Computed values

* Ge$_{2}$SnSe$_{2}$Te$_{2}$ in C2/m, no. 12, on the lattice of Ge2PtSe2Te2: TASK calculated electronic band gap 0.00 eV
* In$_{2}$ScBN$_{4}$ in R3m, no. 160: hybrid DFT (HSE06) cell volume per atom 12.9 A^3/atom
* CaP2N4 in Cc: DFT (r2SCAN) largest component of the Pockels tensor 2.16 pm/V, maximum electro-optic figure of merit n³r 18.8 pm/V, maximum n³r/ε with ε along the applied field 1.95 pm/V
* Be in contact with BP(001): DFT (r2SCAN) interface energy 2.00 J/m^2
* Ti$_{5}$NiIr$_{4}$ in P4/mmm, no. 123: DFT (r2SCAN) (ρλ)_max (worst transport axis) 9.76 ×10⁻¹⁶ Ω m²
* LaCuOSe in P4/nmm, La vacancy, in the growth that favours it most: r²SCAN with HSE06 band edges (remark: further charges may be stable) formation energy ΔE$_{f}$ with the Fermi level at the center of the bandgap -0.43 eV
* Au$_{3}$VSe$_{4}$ in P$\bar{4}$3m, no. 215: r²SCAN+rVV10 bulk modulus K 36 GPa
* Ag$_{2}$HgSiS$_{3}$Se in Cm, no. 8: DFT (PBEsol) E$_{f}$ -0.32 eV/atom
* V$_{2}$AlC(0001)/InGaZnO$_{4}$(11$\bar{2}$0) junction: r²SCAN+rVV10 shortest film–substrate distance 1.91 Å, interface dipole (ID) 0.96 eV
* P63/mmc NiSb(10-10) on I4/mcm Ta5Si3(101): r²SCAN+rVV10 ideal work of separation (W$_{sep}$) 2.59 J/m^2, shortest film–substrate distance 2.51 Å, contact potential difference V$_{CPD}$ 0.74 eV
* PbTe(100)/ScAlCO(01$\bar{1}$2) junction: r²SCAN+rVV10 ideal work of separation (W$_{sep}$) 0.509 J/m^2, shortest film–substrate distance 2.53 Å
* K$_{2}$TlPbBr$_{6}$ in P2$_{1}$/c, no. 14: r²SCAN+rVV10 cell volume per atom 34.4 A^3/atom